Computed values

r²SCAN predicts that Ge₂Ir₂MgZn₃ in P3m1 has a density of states at the Fermi energy including spin-orbit interaction of 0.19 per eV per atom.
r2SCAN with HSE06 band edges gives the Vac_N defect in CdGeN₂ in I-42d (in equilibrium with the phases into which the crystal would decompose) an E_form (EF at midgap) of 1.36 eV.
Meep, on r2SCAN predicts that Cu₂₃Sn₆ in Fm-3m has an extinction ratio of the wire-grid polariser at a wavelength of 365 nm of 26.0 dB and a WGP transmittance at 365 nm of 68 %.
r²SCAN gives CHf₄KN₄ in R-3m a Hf-5d N(EF) per eV per Hf atom of 0.16, a C-2p N(EF) per eV per C atom of 0.072 and a N-2p N(EF) per eV per N atom of 0.043.
HSE06 + SOC predicts that electrons in Cu3NbO4 in I-42m has a thermopower at 600 K for a doping level of 1e+18 cm⁻³ of -498 uV/K, a thermopower at 600 K for a doping level of 1e+19 cm⁻³ of -302 uV/K and a thermopower at 600 K for a doping level of 1e+20 cm⁻³ of -126 uV/K.
HSE06 predicts that the Gaᵢ–C_O complex in β-Ga₂O₃ (remark: C_O–Ga_i(+7) may not be converged; C_O(+5) may not be converged) has an Eb (Fermi level at the host's own trapped hole's level, energy released on pairing) of -2.75 eV.
r2SCAN+rVV10 gives La8IrAs3Te4 in R-3m an occupied Te 5p band centre relative to EF of -3.37 eV.
r2SCAN+U+rVV10 gives Ti2IBrCl2 in Pmn21 a largest spin magnetic moment in an atom-centered sphere of 1.57 Bohr magnetons and an altermagnetic stabilisation energy, min E_other − min EAM of -41 meV per magnetic atom.
r²SCAN gives Al₂Ga₄Sc₃ in C2/m a Drude plasma frequency of 3.41 eV, an RMS Fermi velocity of 4.61 ×10⁵ m/s, a ρλ of 21.6 ×10⁻¹⁶ Ω m², a lowest plasma frequency ωp of 3.24 eV, a max. plasma freq. of 3.68 eV and a ρλ product along the best axis of 18.8 ×10⁻¹⁶ Ω m².
r²SCAN predicts that Zr2TaMn in P4mm has a total magnetic moment per atom of 0.0 Bohr magnetons per atom.
r2SCAN+rVV10 gives PtSeS on MoSe2 a binding energy Eb of 16.35 meV/Å^2, a van der Waals gap of 3.39 Å and an interfacial dipole shift of 0.16 eV.
r2SCAN+rVV10 predicts that CsLiPu2S4 in Cmcm has a mean atomic volume of 26 Å³ per atom.
HSE06 gives the neutral Vac_In defect (site 1 of 3) in Al₂As₇Ga₂In₃ in P1 (28-atom cell, from the pure elements) (remark: doubtful: it includes the strain energy of another functional's geometry) an energy of formation of 4.2 eV.
GGA-PBEsol gives O₅Sc₂Sr₂ in C2/m (remark: without LO-TO splitting) a top zone-centre optical mode of 600 1/cm.
r2SCAN+rVV10 predicts that Ba₂GeN in Pnma has a Ba-5d N(EF) per eV per Ba atom of 0.51, a Ge-4s N(EF) per eV per Ge atom of 0.017, a Ge-4p N(EF) per eV per Ge atom of 1.13 and a N-2p N(EF) per eV per N atom of 0.53.
r²SCAN predicts that MgZn3O4 in Cm has a VBM shift per unit temperature at 300 K excluding lattice expansion of 0.24 meV/K, a zero-point renormalization of the valence band maximum at fixed lattice parameters of 182 meV and a phonon-induced shift of the valence band top at T = 300 K in a fixed cell of 221 meV.
r²SCAN predicts that CGaMnMo in P6₃mc has a R at λ = 450 nm of 48 %, a R at λ = 550 nm of 51 %, a R at λ = 633 nm of 52 % and a R at λ = 650 nm of 52 %.
HSE06 predicts that the C_Si–C_Si complex in alpha-quartz O₂Si has an Eb (C_Si⁰ + C_Si⁺ → (C_Si–C_Si)⁺, energy released on pairing) of 1.13 eV.
r²SCAN gives Na2MnPuS4 in P2/m an electric field gradient Vzz at Mn of 0.93 ×10²¹ V/m², a Mn-site field-gradient asymmetry parameter of 0.11, a Mn quadrupolar coupling magnitude of 7.41 MHz and a max. NQR freq. (Mn) of 2.22 MHz.
HSE06 predicts that the neutral Te_Hg defect (next to 4 Se) in Hg₃MgSe₂Te₂ in Pmm2 (32-atom cell, from the pure elements) (remark: doubtful: it includes the strain energy of another functional's geometry) has an energy of formation of 1.7 eV.
r²SCAN gives Co₂Pt₄Rh₃ in C2/m a magnetic polarization J of 0.78 T and a spin polarization at EF of -13 %.
r²SCAN predicts that the 119Sn Mössbauer spectrum of CuPtScSn in F-43m has an isomeric shift of Sn referred to CaSnO₃ or SnO₂ of 1.34 mm/s and a Sn Mössbauer ΔEQ of 0.00 mm/s.
r2SCAN+U+rVV10 predicts that CoF₃O₂Sn₂ in P2₁/c has a formation energy per atom of -2.0 eV per atom.
r²SCAN gives ScAg3Zn8 in P3m1 a total magnetic moment per atom of 0.0 Bohr magnetons per atom.
G0W0+BSE predicts that Na₂PtS₂ in Cmc2₁ has an index of refraction at 589 nm (excitons included) of 2.582.
r²SCAN predicts that AlC₂Cr₃ in P6₃/mmc has a magnetic moment at the Al site of -0.08 Bohr magnetons and a magnetic moment at the C site of -0.06 Bohr magnetons.
r²SCAN predicts that Hg2Ta2F11 in C2/c has an energy above the hull (EAH) of 0.0 meV/atom, an E_coh per atom of 4.77 eV per atom, a ρ_calc of 6.39 g/cm^3 and a formation energy with SOC of -2.998 eV per atom.
r²SCAN gives Ag₂Ca₄Ge in R-3m a Ca-3d N(EF) per eV per Ca atom of 0.26, an Ag-4d N(EF) per eV per Ag atom of 0.015, a Ge-4s N(EF) per eV per Ge atom of 0.027 and a Ge-4p N(EF) per eV per Ge atom of 0.14.
r2SCAN+rVV10 predicts that InLa₃Se₂ in Immm has a width of the hyperbolic region of 0.00 eV and a ⟨ε2^inter⟩ (800–2500 nm) of 22.
r²SCAN gives Y2AuPd in Fm-3m a ρ_calc of 8.972 g/cm^3, an average nearest-neighbor distance of 3.070 Å, a unit-cell edge length a of 7.089 Å and a ⟨d⟩ from the Au site to its 8 NNs of 3.070 Å.
r²SCAN gives PdPtTi in Pnma (remark: metallic, and in good metals electrons carry most of the heat) a Pugh's ratio B/G of 3.60, a longitudinal sound velocity vL of 4.66 km/s, a S-wave velocity VS of 2.10 km/s, a Debye velocity of 2.37 km/s, a ΘD of 284 K and a κL,min of 0.80 W/(m·K).
PET-OMat-S (machine-learned potential) gives PtTi₂W in Fm-3m a bulk modulus B0 of 196 GPa.